crystal  space group  system  functional  volume [Å³/atom]
CoAuAgIn₂  P3m1  -  PBEsol  19
CsCrH₄  C2/m  -  r2SCAN  16
Y₄Co  Fdd2  -  r2SCAN  29
ScNbC₂  P6₃/mmc  -  PBEsol  11
Ir₄CoAl₅  P4/mmm  -  SevenNet-0 (machine-learned potential)  13
chalcopyrite cadmium tin diarsenide  -  under biaxial strain of -1.5% in the (100) plane  HSE06  28
Ta₂Ru  P4/mmm  -  MS0  16
Tl2(OH)Cl  P21/m  -  r²SCAN+rVV10  21